Computed values

According to r2SCAN meta-GGA, Ca2HfIr4Ge3 (P-4m2) has an ε1 at 633 nm of 2.6 and an optical dielectric constant (imaginary part, 633 nm) of 17. According to r²SCAN+rVV10 with HSE06 band edges, a Se(i) center in ordered Mg0.25Cd0.75Se (P-43m) has an emission linewidth at 300 K for electron capture by the +1 charge state of 0.29 eV. According to HSE06 hybrid DFT, Rb2Al2P2S9 (Pmn2_1) has a calculated minimum direct band gap of 3.69 eV and a calculated fundamental gap including spin–orbit effects of 3.69 eV. According to r²SCAN + SOC, p-type carriers in MgCd2S3 (Imm2) has a highest power factor normalised by the relaxation time at 300 K of 18 ×10¹⁰ W/(m K² s), a highest power factor normalised by the relaxation time at 600 K of 48 ×10¹⁰ W/(m K² s) and a highest power factor normalised by the relaxation time at 900 K of 76 ×10¹⁰ W/(m K² s). According to r2SCAN meta-GGA, ScMg2SnC (P4/mmm) has a calculated fundamental gap including spin–orbit effects of 0.00 eV. At the r2SCAN meta-GGA level, Li3Ca2NpS6 (C2/m) shows a NN Li–S separation of 2.57 Å, a NN Np–S separation of 2.63 Å and a NN Ca–S separation of 2.80 Å. At the HSE06 hybrid DFT level, Mg3AsN (R-3c) shows a calculated minimum direct band gap of 2.28 eV and a calculated fundamental gap including spin–orbit effects of 2.23 eV. According to r2SCAN meta-GGA, BaAg2HfF8 (P2/m) has an elastic constant C44 of 9.5 GPa, an elastic constant C55 of 12.9 GPa, an elastic constant C66 of 12.6 GPa, an elastic constant C15 of -8.4 GPa, an elastic constant C25 of -7.1 GPa and an elastic constant C35 of -13.2 GPa.